Within WC, InGa4PBi4 (R3m) is found to have a unit cell volume (hexagonal axes) of 933.8 Å³, a number of atoms in the cell of 30 and a volume per atom of 31.13 Å³.
Within DFT (r2SCAN), orthorhombic Fe3CoB2 (Cmcm, #63) is found to have a unit cell volume (24 atoms) of 215.5 Å³ and a volume per atom of 8.980 Å³.
Within DFT (r2SCAN), monoclinic La2YCuO5 (P21/m, #11) is found to have a unit cell volume (18 atoms) of 292.5 Å³ and a volume per atom of 16.25 Å³.
tetragonal RhCd2Zn3 (P4/mmm, #123) was studied in DFT (r2SCAN), where its unit cell volume (Z = 1) equals 97.11 Å³.
orthorhombic PtIrSi2 (Pmn21, #31) was studied in DFT (PBEsol), where its unit cell volume (Z = 2) equals 115.7 Å³ and its volume per atom equals 14.47 Å³.
monoclinic ZrGeSiO6 (P2, #3) was studied in SevenNet-0 (machine-learned potential), where its unit cell volume (Z = 1) equals 169.0 Å³.
Within HSEsol, cubic perovskite strontium germanate is found to have a unit cell volume (5 atoms) of 53.35 Å³.
Within DFT (PBEsol), tetragonal strontium yttrium niobate (Sr2YNbO6) (P4/mmm, #123) is found to have a unit cell volume of 144.5 Å³ and a number of atoms in the cell of 10.
Within DFT (r2SCAN), tetragonal LaMn2C2 (I4/mmm, #139) is found to have a unit cell volume (10 atoms) of 129.7 Å³.
cubic boron antimonide was studied in vdW-DF-cx, where its unit cell volume equals 144.1 Å³ and its number of formula units Z equals 4.
Within r²SCAN-L, rhombohedral B13P2 (R-3m, #166) is found to have a unit cell volume (hexagonal axes, 45 atoms) of 403.3 Å³.
ScCuOSe (P4/nmm) was studied in PET-OMat-S (machine-learned potential), where its unit cell volume equals 120.5 Å³ and its number of atoms in the cell equals 8.
Within LDA+U, hexagonal BaSrMn2O6 (P-6m2, #187) (remark: not the ground state) is found to have a unit cell volume (10 atoms) of 126.1 Å³ and a volume per atom of 12.61 Å³.
trigonal Ti3C2 (P-3m1, #164) was studied in hybrid DFT (HSE06), where its unit cell volume (5 atoms) equals 59.49 Å³.
orthorhombic Sr2SnTiO6 (Pmm2, #25) was studied in SevenNet-l3i5 (machine-learned potential), where its unit cell volume (10 atoms) equals 131.6 Å³.
Within PET-MAD-S 1.6 (machine-learned potential), tetragonal Rb2NaHgF6 (I4/m, #87) is found to have a unit cell volume of 337.4 Å³ and a number of atoms in the cell of 20.